Calculated properties

According to r²SCAN+rVV10 with HSE06 band edges, HoAs(100) (Fm-3m)/CaCO3(10-14) (R-3c) (remark: this method failed a lab check: a barrier's change between two metals on one substrate; 4f levels left out) has a Schottky barrier height for electrons of 2.80 eV and a Schottky barrier height for holes of 4.33 eV.